{"formula": "CaNi2Si", "sg": "P63/mmc", "case": "(10-10) surface, ending in half a plane of CaNi2 over CaNi2 and, on the other side, ending in half a plane of CaNi2 over 2 Si", "xc": "r²SCAN", "averaged surface energy E_surf [J m⁻²]": 1.77, "isotropic part of the mean tensile surface stress [N/m]": 0.8}
{"formula": "SrCoRuO6", "sg": "P312", "case": "(10-11) surface, ending in 2 O over Ru and, on the other side, ending in 2 O over Co", "xc": "r2SCAN+U", "averaged surface energy E_surf [J m⁻²]": 0.67, "isotropic part of the mean tensile surface stress [N/m]": 0.8}
{"formula": "Rh3YSi2(110)", "sg": "#74", "case": "outermost layer Si, subsurface Rh and, on the other side, outermost layer Rh, subsurface Y", "xc": "r²SCAN", "averaged surface energy E_surf [J m⁻²]": 2.19, "isotropic part of the mean tensile surface stress [N/m]": 1.3}
{"formula": "Co4Al3Si", "sg": "P4/mmm", "case": "(001) surface, ending in Al over Co, Al and Co and, on the other side, ending in Co over Si", "xc": "r²SCAN", "averaged surface energy E_surf [J m⁻²]": 2.58, "isotropic part of the mean tensile surface stress [N/m]": 1.2}
{"formula": "D03 GaFe3(100)", "case": "outermost layer 2 Fe, subsurface FeGa and, on the other side, outermost layer FeGa, subsurface 2 Fe", "xc": "r²SCAN", "averaged surface energy E_surf [J m⁻²]": 2.01, "isotropic part of the mean tensile surface stress [N/m]": 2.6}
{"formula": "Ga2Rh3La(0001)", "sg": "#191", "case": "outermost layer LaGa2, subsurface 3 Rh and, on the other side, outermost layer 3 Rh, subsurface LaGa2", "xc": "r²SCAN", "averaged surface energy E_surf [J m⁻²]": 1.92, "isotropic part of the mean tensile surface stress [N/m]": 2.4}
{"formula": "CoYbC2(011)", "sg": "#38", "case": "outermost layer Yb, subsurface C and, on the other side, outermost layer Co, subsurface C", "xc": "r²SCAN", "averaged surface energy E_surf [J m⁻²]": 2.01, "isotropic part of the mean tensile surface stress [N/m]": 0.4}
{"formula": "ordered ScSe0.5S0.5(0001)", "sg": "#160", "case": "outermost layer half a layer of Se, subsurface Sc", "xc": "r²SCAN", "averaged surface energy E_surf [J m⁻²]": 1.25, "isotropic part of the mean tensile surface stress [N/m]": 0.4}
{"formula": "Hf2TiIr2In3", "sg": "Amm2", "case": "(031) surface, ending in Ir over Ir and Hf and, on the other side, ending in 2 In over In", "xc": "r²SCAN", "averaged surface energy E_surf [J m⁻²]": 1.71, "isotropic part of the mean tensile surface stress [N/m]": 2.2}
{"formula": "Sc5SbTe5(20-1)", "sg": "#12", "case": "outermost layer Sc2Te3, subsurface Sc3SbTe2 and, on the other side, outermost layer Sc3SbTe2, subsurface Sc2Te3", "xc": "r2SCAN+rVV10", "averaged surface energy E_surf [J m⁻²]": 0.60, "isotropic part of the mean tensile surface stress [N/m]": 1.1}
{"formula": "Ba2MnS3", "sg": "Pnma", "case": "(001) surface, ending in Ba over S and, on the other side, ending in Mn over S", "xc": "r2SCAN+rVV10", "averaged surface energy E_surf [J m⁻²]": 0.66, "isotropic part of the mean tensile surface stress [N/m]": 0.5}
{"formula": "ordered Ge0.125Si0.875(100)", "sg": "#215", "case": "outermost layer 2 Si, subsurface 2 Si and 2 Si and, on the other side, outermost layer GeSi, subsurface 2 Si", "xc": "r²SCAN", "averaged surface energy E_surf [J m⁻²]": 1.45, "isotropic part of the mean tensile surface stress [N/m]": 1.2}
{"formula": "AgMgLa(11-21)", "sg": "#189", "case": "outermost layer half a layer of Mg, subsurface half a layer of Ag and La and, on the other side, outermost layer half a layer of Ag, subsurface half a layer of Mg and 2 Ag", "xc": "r²SCAN", "averaged surface energy E_surf [J m⁻²]": 0.91, "isotropic part of the mean tensile surface stress [N/m]": 0.4}
{"formula": "Cr2Lu2C3(20-1)", "sg": "#12", "case": "outermost layer C, subsurface Cr and, on the other side, outermost layer Lu, subsurface C", "xc": "r²SCAN", "averaged surface energy E_surf [J m⁻²]": 2.14, "isotropic part of the mean tensile surface stress [N/m]": -0.8}
{"formula": "FeNb2B2(110)", "sg": "#127", "case": "outermost layer half a layer of B, subsurface Nb and, on the other side, outermost layer half a layer of B, subsurface Nb2B2", "xc": "r²SCAN", "averaged surface energy E_surf [J m⁻²]": 3.51, "isotropic part of the mean tensile surface stress [N/m]": 3.2}
{"formula": "C15 Mo2Zr(111)", "sg": "#227", "case": "outermost layer 3 Mo, subsurface Zr and, on the other side, outermost layer Zr, subsurface Mo", "xc": "r²SCAN", "averaged surface energy E_surf [J m⁻²]": 2.88, "isotropic part of the mean tensile surface stress [N/m]": 1.9}
{"formula": "C2H10F10N2Np2(100)", "sg": "#15", "case": "outermost layer F, subsurface 2 F and, on the other side, outermost layer H, subsurface F", "xc": "r2SCAN+rVV10", "averaged surface energy E_surf [J m⁻²]": 0.60, "E_CBM − ESS (lowest unoccupied surface state) [eV]": 0.18, "isotropic part of the mean tensile surface stress [N/m]": 0.8}
{"formula": "Th3P4-type Nd3S4(110)", "case": "outermost layer Nd, subsurface S and, on the other side, outermost layer S, subsurface Nd", "xc": "r²SCAN", "averaged surface energy E_surf [J m⁻²]": 0.83, "isotropic part of the mean tensile surface stress [N/m]": 0.0}
{"formula": "A15 vanadium-gallium(100)", "sg": "#223", "case": "outermost layer V, subsurface V2Ga and, on the other side, outermost layer V2Ga, subsurface V", "xc": "r²SCAN", "averaged surface energy E_surf [J m⁻²]": 2.30, "isotropic part of the mean tensile surface stress [N/m]": 1.9}
{"formula": "Co2Fe2Ge(10-11)", "sg": "#166", "case": "outermost layer Ge, subsurface Fe and, on the other side, outermost layer Fe, subsurface Co", "xc": "r²SCAN", "averaged surface energy E_surf [J m⁻²]": 2.22, "isotropic part of the mean tensile surface stress [N/m]": 2.5}
{"formula": "Co3YBa4O12(001)", "sg": "#12", "case": "outermost layer Co, subsurface BaO3 and, on the other side, outermost layer 3 O, subsurface Ba", "xc": "r²SCAN", "averaged surface energy E_surf [J m⁻²]": 1.10, "isotropic part of the mean tensile surface stress [N/m]": -1.6}
{"formula": "Bi3RhO7", "sg": "C2221", "case": "(001) surface, ending in 2 O over BiRh and, on the other side, ending in Bi2O3 over 2 O", "xc": "r²SCAN", "averaged surface energy E_surf [J m⁻²]": 0.65, "isotropic part of the mean tensile surface stress [N/m]": 0.7}
{"formula": "YCr2Si2", "sg": "I4/mmm", "case": "(001) surface, ending in Y over Si and, on the other side, ending in Si over 2 Cr", "xc": "r²SCAN", "averaged surface energy E_surf [J m⁻²]": 2.09, "isotropic part of the mean tensile surface stress [N/m]": -0.5}
{"formula": "VHfGe(101)", "sg": "#139", "case": "outermost layer half a layer of Hf, subsurface V and, on the other side, outermost layer half a layer of Hf, subsurface Ge", "xc": "r²SCAN", "averaged surface energy E_surf [J m⁻²]": 2.61, "isotropic part of the mean tensile surface stress [N/m]": 1.6}
{"formula": "SnHgSe(01-12)", "sg": "#156", "case": "outermost layer Hg, subsurface Se and, on the other side, outermost layer Sn, subsurface Se", "xc": "r2SCAN+rVV10", "averaged surface energy E_surf [J m⁻²]": 0.36, "isotropic part of the mean tensile surface stress [N/m]": 0.4}
{"formula": "CdCu2GeSe3S(010)", "sg": "#8", "case": "outermost layer half a layer of CuSe, subsurface CuSe and, on the other side, outermost layer half a layer of CuSe, subsurface CdGeSeS", "xc": "r²SCAN", "averaged surface energy E_surf [J m⁻²]": 0.53, "isotropic part of the mean tensile surface stress [N/m]": 0.3}
{"formula": "NiRh2S4", "sg": "Fd-3m", "case": "(111) surface, ending in Rh over Ni and, on the other side, ending in Ni over 4 S", "xc": "r²SCAN", "averaged surface energy E_surf [J m⁻²]": 1.03, "isotropic part of the mean tensile surface stress [N/m]": -0.1}
{"formula": "PbAgLi2(111)", "sg": "#216", "case": "outermost layer half a layer of Li, subsurface Li and Pb and, on the other side, outermost layer half a layer of Li, subsurface Ag", "xc": "r²SCAN", "averaged surface energy E_surf [J m⁻²]": 0.68, "isotropic part of the mean tensile surface stress [N/m]": -0.1}
{"formula": "Fe7Co", "sg": "Immm", "case": "(001) surface, ending in 2 Fe over FeCo and, on the other side, ending in 2 Fe over 2 Fe and FeCo", "xc": "r²SCAN", "averaged surface energy E_surf [J m⁻²]": 2.57, "isotropic part of the mean tensile surface stress [N/m]": 1.9}
{"formula": "NbCrGe", "sg": "P-62m", "case": "(11-21) surface, ending in 2 Ge over 2 Nb and, on the other side, ending in CrGe over Nb", "xc": "r²SCAN", "averaged surface energy E_surf [J m⁻²]": 1.85, "isotropic part of the mean tensile surface stress [N/m]": 2.0}
{"formula": "GaNi2Ba(10-11)", "sg": "#166", "case": "outermost layer Ga, subsurface Ni and, on the other side, outermost layer Ni, subsurface Ba", "xc": "r²SCAN", "averaged surface energy E_surf [J m⁻²]": 1.15, "isotropic part of the mean tensile surface stress [N/m]": 0.2}
{"formula": "Co5Ge3(110)", "sg": "#65", "case": "outermost layer CoGe, subsurface Co and, on the other side, outermost layer Co, subsurface Ge", "xc": "r²SCAN", "averaged surface energy E_surf [J m⁻²]": 1.46, "isotropic part of the mean tensile surface stress [N/m]": 2.1}